Calculated properties

When orthorhombic CoO3Tm in Pnma is calculated with r²SCAN+U (remark: with a line 98% as strong at 549 cm⁻¹), the wavenumber of the strongest IR band is 603 1/cm.